DFT results

## Gd-Ir-Sn compound GdIr4Sn in F-43m
DFT (r2SCAN) results
total spin moment: 6.31 μB/formula unit

## Ca3Ni4O8 in R-3m
r2SCAN+U results
total magnetic moment per formula unit: 0.00 μB

## CsPbSb (cesium lead antimonide) in P3m1
r2SCAN+rVV10 results
total spin moment: 0.00 μB/formula unit

## TiTaO4 (titanium tantalum oxide) in I-4m2
DFT-PBEsol results
magnetic moment: 0.75 μB per formula unit

## SrCaMnTiO6 in Pma2
r2SCAN+U results
total magnetic moment: 0.00 μB/formula unit

## 2-MnP4 in P-1
B3LYP results
magnetic moment: 0.00 μB per formula unit

## Ce3Pu2O9 in I-4m2
DFT (r2SCAN) results
magnetic moment: 10.00 μB per formula unit

## CuNb4Se8 in P63/mmc
r2SCAN+rVV10 results
magnetic moment per formula unit: 0.00 μB